{"compound": "ordered Mg0.2Cd0.4Zn0.4O", "space_group": "F222, no. 22", "method": "HSE06", "median energy of optical transitions [eV]": 8.533}
{"compound": "Ba3As2S8", "space_group": "P-3m1, no. 164", "method": "PBE0-1/3", "median energy of optical transitions [eV]": 8.761}
{"compound": "SnSi5N8", "space_group": "Pm", "system": "+6.75% shear strain between [010] and [001]", "method": "G0W0+BSE", "median energy of optical transitions [eV]": 9.315}
{"compound": "AgAlGeS4", "space_group": "I-4", "method": "PBE0", "median energy of optical transitions [eV]": 8.329}
{"compound": "AgGaSO", "space_group": "C2", "method": "r2SCAN+D4", "remark": "doubtful: a label or description may not fit the structure that was computed", "median energy of optical transitions [eV]": 6.274}
{"compound": "HfZr3O8", "space_group": "I-42m", "system": "-0.75% biaxial strain in the (100) plane", "method": "r2SCAN", "median energy of optical transitions [eV]": 8.918, "energy difference ΔE with respect to the unstrained lattice [meV per atom]": 1.920, "average of the two in-plane principal stresses (tension taken as positive) [GPa]": -3.280}